trigonal ordered In₀.₅Ga₀.₅As (space group P3m1), periodic 3/3 multilayer by DFT (PBEsol) -> Debye temperature derived from elastic moduli 266.2 K
hexagonal MgCdZnTe₃ (space group P6₃mc) by DFT (PBEsol) -> Debye temperature derived from elastic moduli 179.9 K
orthorhombic MoTeSe (space group Pmn2₁) by DFT-LDA -> Debye temperature derived from elastic moduli 382.1 K
orthorhombic NiZnAl (space group Imma) by DFT (PBEsol) -> Debye temperature derived from elastic moduli 453.7 K
rhombohedral BaHfBi₂ (space group R3̄m) by rev-vdW-DF2 -> Debye temperature derived from elastic moduli 169.1 K
CaBeNH (space group P3m1) by DFT (PBEsol) -> Debye temperature derived from elastic moduli 702.6 K
triclinic KPH (space group P1) by HSE06 hybrid DFT -> Debye temperature derived from elastic moduli 207.1 K
SrZn2AlSi (space group Imm2) by HSEsol -> Debye temperature derived from elastic moduli 415.3 K